DFT results

According to HSE06, the Mg_In^× defect (site 2 of 2) in rhombohedral MgIn2SnO6 (R3, No. 146) (40 atoms/cell) has a calculated widest gap near the Fermi level of 3.353 eV, a calculated gap between filled and empty levels of 0.000 eV, a net spin moment of the cell of 1 μB and a largest spin moment on one atom of 0.095 μB.

According to r²SCAN, triclinic Er2(SeO3)3 (erbium selenite) (P-1, No. 2) has a formation energy of -2.1 eV per atom.